compound & symmetry & system & method & remark & result \\
\hline
Ta5Ge3 & I4/mcm & - & Ziman's formula (on r2SCAN's electron-phonon coupling, with PBEsol's spin-orbit correction) & - & r2SCAN phonon-limited temperature coefficient of resistivity α at 300 K with any correction for spin-orbit coupling 0.356 % per K \\
brannerite-type MnV2O6 & C2/m & 600 K & r2SCAN+U & - & cubic-to-harmonic force ratio in percent at classical thermal displacements 22; percentage of the inverse lifetime of heat-carrying phonons due to four-phonon collisions 17; percentage contribution of tunneling to thermal conductivity 29 \\
Sc3S4 & I4/mmm & - & WC & - & N(E) within ~0.4 eV of EF 0.304 states/eV per atom \\
InSb-IV & Cmcm & 300 K & r2SCAN+rVV10 & - & upper cut-off frequency enclosing 50% of the integrated spectral thermal conductivity κ(ω) 46 1/cm; upper cut-off frequency enclosing 90% of the integrated spectral thermal conductivity κ(ω) 91 1/cm \\
åkermanite-type Sr2CoSi2O7 & - & - & r2SCAN+U & - & mean Sr on-site force constant 109 N/m; mean Co on-site force constant 218 N/m; mean Si on-site force constant 746 N/m; mean O on-site force constant 290 N/m \\
m-ZrO2 & - & complex formed by a Ge-for-Zr substitution and a Mg-for-Zr substitution & hybrid DFT (HSE06) & shallow levels aren't counted & lowest stable charge state -4 e \\
wurtzite GaN & P63mc & Si on Ga's site next to interstitial F & hybrid DFT (HSE06) & Si_Ga–F_i(+2) can rearrange into a lower defect & metastable (2+/+) level relative to the valence band maximum 0.37 eV; metastable (2+/+) level's depth below the conduction band minimum 2.83 eV \\
ordered GeSe0.875S0.125 & P-1 & Co-for-Ge substitution, 2i site, fractional coordinates 0.33, 0.73, 0.63, growth regime where this defect forms most readily & r2SCAN+rVV10 with HSE06 band edges & - & formation energy with the Fermi level at midgap 1.47 eV \\
Hf2TaMoS8 & P3m1 & - & rVV10 & - & N(E) within ~0.4 eV of EF 0.381 states/eV per atom; VRH shear modulus G 29.04 GPa; modulus of elasticity (Hill average) 71.40 GPa; C11 143.1 GPa; C12 29.76 GPa; C13 13.34 GPa \\
Sc3Rh2Cu & P4/mmm & - & DFT (r2SCAN) & - & interband imaginary permittivity ε″ at 3 eV 7.0; interband imaginary permittivity ε″ at 5 eV 12 \\
Ag2SrSnCl6 & R3 & - & hybrid DFT (HSE06) & - & theoretical lowest direct bandgap 4.549 eV; hole effective mass (harmonic mean over directions) 4.078 mₑ; VRH shear modulus G 6.12 GPa; modulus of elasticity (Hill average) 16.79 GPa; C11 32.37 GPa; C12 20.38 GPa \\
Zr2FeRu & Fm-3m & - & DFT (r2SCAN) & - & Zr–Fe nearest-neighbor distance 2.80 Å; Zr–Ru nearest-neighbor distance 2.80 Å \\
MgIrSn & Pnma & - & DFT (r2SCAN) & - & L* (CIELAB colour) 73; a* value 0.00; CIELAB b* (+ yellow, − blue) 10; CIELAB chroma C* 10 \\
Ba2(BO3)Cl & P-3m1 & - & r2SCAN with spin–orbit coupling & - & spin-splitting energy ΔE (VB) 0.00 meV; k-linear spin-splitting coefficient of the valence band 0.00 eV Å; spin-orbit-induced spin splitting in the conduction band 0.00 meV; spin-splitting strength α in the conduction band 0.00 eV Å \\
NbRh6Sn & P4/mmm & - & DFT (r2SCAN) & - & interband imaginary permittivity ε″ at 0.5 eV 60; interband imaginary permittivity ε″ at 0.75 eV 49; interband imaginary permittivity ε″ at 1 eV 55; interband imaginary permittivity ε″ at 1.25 eV 50; interband imaginary permittivity ε″ at 1.5 eV 46; interband imaginary permittivity ε″ at 2 eV 39 \\
NaEuHgSb & F-43m & - & hybrid DFT (HSE06) & - & theoretical direct band gap 0.81 eV \\
Pd4Cu3Sb2 & C2/m & - & DFT (r2SCAN) & - & number of 5p electrons per antimony atom in filled states 3.5; mean energy of the filled antimony 5p states measured from the Fermi level -4.66 eV \\
(110) K3ZnH5 surface & I4/mcm & half a layer of K2H2 termination above K & DFT (r2SCAN) & - & E − E_VBM of occupied surface states 0.26 eV; lowest empty surface level below the bottom of the conduction band 0.56 eV; isotropic surface stress f (tensile positive) -0.1 N/m \\
LiAlSe2 & P-4m2 & temperature: 300 & r2SCAN+rVV10 & - & lattice contribution to the thermal conductivity at 300 K, maximized over direction (Boltzmann equation, r2SCAN functional) 28.01 W m⁻¹ K⁻¹; r2SCAN-BTE orientationally averaged lattice thermal conductivity at 300 K in the isotopically pure limit 24.64 W m⁻¹ K⁻¹; 4ph scattering rate Γ_4ph normalised by the total rate for heat-carrying modes at 300 K (BTE with r2SCAN force constants) 16.0 %; κ-weighted median phonon MFP (r2SCAN, BTE, 300 K) 68.5 nm; r2SCAN phonon thermal conductivity in the a direction at 300 K from Boltzmann transport theory 28.01 W m⁻¹ K⁻¹; BTE-calculated b-direction phonon thermal conductivity κph at 300 K in r2SCAN 28.01 W m⁻¹ K⁻¹ \\
Rb2Y2ZrS6 & C2/m & - & hybrid DFT (HSE06) & - & theoretical direct band gap 3.19 eV; theoretical Eg (with SOC) 2.81 eV \\
CaInGaF6 & P312 & - & DFT (r2SCAN) & - & maximum Pockels coefficient r_max 2.34 pm/V; max. electro-optic FOM (n³r) 8.82 pm/V; maximum electro-optic figure of merit n³r/ε (ε along the field) 0.83 pm/V \\
SrCo4O8 & C2/m & 300 K & r2SCAN+U & - & median mean free path of heat-carrying phonons 27 nm; median group velocity vg of the heat carriers 4.2 km/s; median lifetime of heat-carrying phonons 6.4 ps \\
NbSbF10 & P-1 & p-type carriers & r2SCAN with spin–orbit coupling & The holes are so heavy that they may hop rather than move in bands, which the calculation assumes & (PF/τ)_max (300 K) 2.4 ×10¹⁰ W/(m K² s); (PF/τ)_max (600 K) 2.5 ×10¹⁰ W/(m K² s); (PF/τ)_max (900 K) 2.6 ×10¹⁰ W/(m K² s) \\
Sn2O(SO4) & P-42_1c & O-site vacancy, atomic position 8e: 0.16, 0.72, 0.01 & hybrid DFT (HSE06) & further charges may be stable; From another starting structure this defect rearranged the whole cell, so a lower form exists, its energies are upper limits, and its levels may be wrong & (2+/0) level relative to the valence band maximum 0.74 eV; (2+/0) level's depth below the conduction band minimum 3.85 eV \\